r²SCAN predicts that Y$_2$ScS$_2$ in I4/mmm has a magnetic moment of 0.00 μB/atom. PBE predicts that Zr$_2$BBr$_2$ in P$\bar{3}$m1 has a magnetic moment of 0.00 μB/atom. r²SCAN gives AgP$_8$I in Pc a magnetic moment of 0.00 μB/atom. r²SCAN gives LiLuMo2O8 in I-4 a magnetic moment of 0.00 μB/atom. r²SCAN gives the (110) face of PtNi$_3$ in C2/m (film 8.8 angstroms in thickness) a magnetic moment of 0.75 μB/atom. PBE gives ZrV in Pm$\bar{3}$m a magnetic moment of 1.07 μB/atom. r²SCAN gives beta-Li$_2$SO$_4$ a magnetic moment of 0.00 μB/atom. r²SCAN+rVV10 predicts that Ag2ReCl6 in R-3 has a magnetic moment of 0.00 μB/atom. HSE06 gives Be$_2$C in Fm$\bar{3}$m a magnetic moment of 0.00 μB/atom. r²SCAN predicts that LuYRh2 in P4/mmm has a magnetic moment of 0.00 μB/atom. r²SCAN+rVV10 gives FeCl$_3$ in C2/c a magnetic moment of 0.00 μB/atom. PBE predicts that tetragonal LiYO$_2$ has a magnetic moment of 0.00 μB/atom. PBEsol gives VNb$_2$C in P6$_3$/mmc (remark: not the ground state) a magnetic moment of 0.36 μB/atom. r²SCAN gives TiMoAs$_2$ in P2$_1$/m a magnetic moment of 0.00 μB/atom. r²SCAN predicts that Be$_4$In$_3$Al$_5$S$_{16}$ in P1 has a magnetic moment of 0.00 μB/atom. r²SCAN+rVV10 predicts that LuIn6P7S28 in I-4 has a magnetic moment of 0.00 μB/atom.